Simulation summary

crystal	space group	theory	result
La2Ru3Ir	R-3m	r²SCAN	Vzz at the La nucleus -1.96 ×10²¹ V/m²; ηQ(La) 0.00; unsigned quadrupole coupling constant (QCC) of La 9.76 MHz; La NQR frequency ν_NQR (highest line) 2.09 MHz; Vzz at the Ru nucleus -7.14 ×10²¹ V/m²
Eu6ReO12	R-3	r²SCAN	Vzz at the Re nucleus 10.7 ×10²¹ V/m²; ηQ(Re) 0.00; unsigned quadrupole coupling constant (QCC) of Re 504 MHz; Re NQR frequency ν_NQR (highest line) 151 MHz
LiSr₃As₂H	Pnma	r²SCAN	Vzz at the Li nucleus 0.174 ×10²¹ V/m²; ηQ(Li) 0.12; unsigned quadrupole coupling constant (QCC) of Li 0.168 MHz; Li NQR frequency ν_NQR (highest line) 0.084 MHz; Vzz at the H nucleus -0.025 ×10²¹ V/m²; ηQ(H) 0.11
AgBiGe₂Se₆	C2/c	r²SCAN+rVV10	Vzz at the Ge nucleus -1.79 ×10²¹ V/m²; ηQ(Ge) 0.68; unsigned quadrupole coupling constant (QCC) of Ge 8.48 MHz; Ge NQR frequency ν_NQR (highest line) 1.36 MHz
Sc4Ir3Ga	P4/mmm	r²SCAN	Vzz at the Sc nucleus 1.54 ×10²¹ V/m²; ηQ(Sc) 0.98; unsigned quadrupole coupling constant (QCC) of Sc 8.22 MHz; Sc NQR frequency ν_NQR (highest line) 1.58 MHz; Vzz at the Ga nucleus 0.11 ×10²¹ V/m²; ηQ(Ga) 0.00
LaAl₁₂O₁₉ (lanthanum aluminum oxide)	P6₃mc	r²SCAN	Vzz at the La nucleus -5.93 ×10²¹ V/m²; ηQ(La) 0.08; unsigned quadrupole coupling constant (QCC) of La 29.5 MHz; La NQR frequency ν_NQR (highest line) 6.33 MHz
MgRuGe₄ (magnesium ruthenium germanide)	I4/mcm	r²SCAN	Vzz at the Mg nucleus -2.59 ×10²¹ V/m²; ηQ(Mg) 0.00; unsigned quadrupole coupling constant (QCC) of Mg 12.4 MHz; Mg NQR frequency ν_NQR (highest line) 3.73 MHz; Vzz at the Ru nucleus 0.62 ×10²¹ V/m²; ηQ(Ru) 0.00
NH4LiPO3F	P21/c	r²SCAN+rVV10	Vzz at the N nucleus -0.54 ×10²¹ V/m²; ηQ(N) 0.90; unsigned quadrupole coupling constant (QCC) of N 0.266 MHz; N NQR frequency ν_NQR (highest line) 0.260 MHz; Vzz at the F nucleus 16.3 ×10²¹ V/m²; ηQ(F) 0.02
intermetallic Zr₆PdZn	Pm3̄	r²SCAN	Vzz at the Zr nucleus 13.3 ×10²¹ V/m²; ηQ(Zr) 0.25; unsigned quadrupole coupling constant (QCC) of Zr 56.8 MHz; Zr NQR frequency ν_NQR (highest line) 16.8 MHz; Vzz at the Pd nucleus 0.00 ×10²¹ V/m²; Vzz at the Zn nucleus 0.00 ×10²¹ V/m²
Sr3Rh2Pd2Sb4	P-3m1	r²SCAN+rVV10	Vzz at the Rh nucleus 1.22 ×10²¹ V/m²; ηQ(Rh) 0.00; Vzz at the Pd nucleus 5.57 ×10²¹ V/m²; ηQ(Pd) 0.00; unsigned quadrupole coupling constant (QCC) of Pd 88.9 MHz; Pd NQR frequency ν_NQR (highest line) 26.7 MHz
CdP₂ (cadmium phosphide)	Pna2₁	r²SCAN	Vzz at the Cd nucleus -5.57 ×10²¹ V/m²; ηQ(Cd) 0.40
Sb3SeBr4Cl3	P3m1	r²SCAN+rVV10	Vzz at the Cl nucleus -11.9 ×10²¹ V/m²; ηQ(Cl) 0.02; unsigned quadrupole coupling constant (QCC) of Cl 23.5 MHz; Cl NQR frequency ν_NQR (highest line) 11.8 MHz
MgScHfS₄ (magnesium scandium hafnium sulfide)	Imma	r²SCAN	Vzz at the Mg nucleus -0.12 ×10²¹ V/m²; ηQ(Mg) 0.14; unsigned quadrupole coupling constant (QCC) of Mg 0.572 MHz; Mg NQR frequency ν_NQR (highest line) 0.171 MHz; Vzz at the Sc nucleus 0.42 ×10²¹ V/m²; ηQ(Sc) 0.93
intermetallic Y₆Mg₅Al	Cmmm	r²SCAN	Vzz at the Al nucleus 0.21 ×10²¹ V/m²; ηQ(Al) 0.40; unsigned quadrupole coupling constant (QCC) of Al 0.744 MHz; Al NQR frequency ν_NQR (highest line) 0.217 MHz
C₅H₁₃ClN₂O₂S	P2₁/m	r²SCAN+rVV10	Vzz at the O nucleus 12.0 ×10²¹ V/m²; ηQ(O) 0.18; unsigned quadrupole coupling constant (QCC) of O 7.41 MHz; O NQR frequency ν_NQR (highest line) 2.21 MHz; Vzz at the S nucleus 3.44 ×10²¹ V/m²; ηQ(S) 0.51
RbYZnBr₆ (rubidium yttrium zinc bromide)	P312	r²SCAN+rVV10	Vzz at the Rb nucleus -1.94 ×10²¹ V/m²; ηQ(Rb) 0.00; unsigned quadrupole coupling constant (QCC) of Rb 6.28 MHz; Rb NQR frequency ν_NQR (highest line) 3.14 MHz; Vzz at the Y nucleus 0.93 ×10²¹ V/m²; ηQ(Y) 0.00